Computed values

cubic SrTiO3 in Pm-3m was studied in r2SCAN+SOC, where its coefficient α of the linear-in-k spin splitting in the conduction band equals 0.00 eV Å.